derived from AMSET without the carriers' screening of phonons (r2SCAN's bands fitted to HSE06's, with spin-orbit coupling), and from the phonons' Boltzmann equation (r2SCAN) gives Al2Te3 (dialuminum tritelluride) (space group Cc) a peak figure of merit with holes at 600 K for the lattice scaled from 300 K of 0.183.

derived from AMSET without the carriers' screening of phonons (r2SCAN's bands fitted to HSE06's, with spin-orbit coupling), and from the phonons' Boltzmann equation (r2SCAN) gives ordered Ga0.5Al0.5N (space group Pna2_1) (temperature: 600, bands: hse06, carriers: holes, doping: 19) a peak figure of merit with holes at 600 K for the lattice scaled from 300 K of 0.0114.